sphalerite (ZnS); PBEsol; cell volume V: 154.1 Å³; number of formula units Z: 4
alpha-Ca; revPBE; cell volume (4 atoms): 175.4 Å³; volume per atom: 43.84 Å³